DFT results

Task: estimate the r²SCAN+rVV10 result for the (1 0 0) face of Ca3 Ga2 O6 (I4/mmm, #139).
Answer: surface energy 1.15 J/m²